crystal, space group, functional, mean Bader charge (Ca) [e], mean Bader charge (Pd) [e], mean Bader charge (Al) [e]
Ca-Pd-Al compound CaPd₂Al, R3̄m, r²SCAN, 1.41, -1.47, 1.52